Calculated properties

Task: estimate the r2SCAN result for intermetallic MgRh2Bi (I4/mmm).
Answer: wavelength (dip in reflectance) 510 nm and reflectance (dip in reflectance) 50 %